Simulation summary

Crystal	Space group	Case	Theory	Remark	Result
NH4Y(C2O4)(SO4)·H2O	P21/c	H vacancy, site 4e at 0.03 0.59 0.26, in equilibrium with the phases into which the crystal would decompose	r2SCAN+rVV10 with HSE06 band edges	-	formation energy with Fermi level at valence band top (charge +1) 0.73 eV; formation energy with Fermi level at valence band top (charge 0) 2.27 eV; formation energy with Fermi level at valence band top (charge -1) 4.82 eV
chalcopyrite GaAgSe₂	No. 122	Gaᵢ defect, at the chemical potential limit most favorable to the defect	r2SCAN with HSE06 band edges	further charges may be stable	formation energy with Fermi level at valence band top (charge +2) 1.15 eV; formation energy with Fermi level at valence band top (charge +1) 1.52 eV; formation energy with Fermi level at valence band top (charge 0) 2.91 eV
4H-SiC	P63mc	Co on C's site, site 2a at 0 0 0.19, in the growth that favours it most	r2SCAN with HSE06 band edges	-	formation energy with Fermi level at valence band top (charge +3) 2.90 eV; formation energy with Fermi level at valence band top (charge +2) 2.82 eV; formation energy with Fermi level at valence band top (charge +1) 3.35 eV; formation energy with Fermi level at valence band top (charge 0) 5.73 eV; formation energy with Fermi level at valence band top (charge -1) 8.34 eV; formation energy with Fermi level at valence band top (charge -2) 12.04 eV
Al₃GaP₄	No. 215	Pᵢ defect, at the chemical potential limit most favorable to the defect	r2SCAN with HSE06 band edges	-	formation energy with Fermi level at valence band top (charge +3) 2.18 eV; formation energy with Fermi level at valence band top (charge +2) 2.48 eV; formation energy with Fermi level at valence band top (charge 0) 3.75 eV; formation energy with Fermi level at valence band top (charge -1) 5.08 eV
ZnMg₂Se₂S	No. 36	F_Se defect, at the chemical potential limit most favorable to the defect	r2SCAN with HSE06 band edges	-	formation energy with Fermi level at valence band top (charge +1) -0.57 eV; formation energy with Fermi level at valence band top (charge 0) 2.09 eV; formation energy with Fermi level at valence band top (charge -1) 5.05 eV
In₆Se₇	No. 11	As_Se defect, 2e site at (0.24, 0.25, 0.23), most favorable growth conditions for the defect	r2SCAN+rVV10 with HSE06 band edges	-	formation energy with Fermi level at valence band top (charge 0) 0.59 eV; formation energy with Fermi level at valence band top (charge -1) 0.59 eV
CaGeO₃ garnet	-	Cl_O defect, 16f (0.07, 0.33, 0.03), growth conditions giving the lowest defect formation energy	r2SCAN with HSE06 band edges	-	formation energy with Fermi level at valence band top (charge -1) 7.65 eV
Cu₃PSe₄	No. 121	Liᵢ defect, at the chemical potential limit most favorable to the defect	r2SCAN with HSE06 band edges	further charges may be stable	formation energy with Fermi level at valence band top (charge +1) 0.78 eV